First-principles data

BaTb2O4 in Pnma by r2SCAN => conventional cell volume (28 atoms) 441.6 Å³